Calculated properties

Na2CsBN2 (I4/mmm) by r2SCAN meta-GGA → cell volume 199.3 Å³, number of formula units Z 2, volume per atom 16.61 Å³
Pb2SeTe (R-3m) by DFT (PBE) → cell volume (hexagonal axes) 390.8 Å³, number of formula units Z 3
Sc13Fe2Sb3 (P-6) by DFT (PBE) → cell volume 396.9 Å³, number of formula units Z 1
AgCu3YMg (R3m) by r2SCAN meta-GGA → cell volume (hexagonal axes, Z = 3) 297.6 Å³
TiAl (P-6m2) by DFT (PBE) → cell volume 33.37 Å³, number of formula units Z 1
AlAgPt2Ta12 (P2/m) by DFT (PBE) → cell volume 281.9 Å³, number of formula units Z 1, volume per atom 17.62 Å³
Ni3PdGe4 (Cc) by r2SCAN meta-GGA → cell volume (32 atoms) 449.7 Å³
AgAuScY (F-43m) by DFT (PBEsol) → cell volume 334.3 Å³, number of formula units Z 4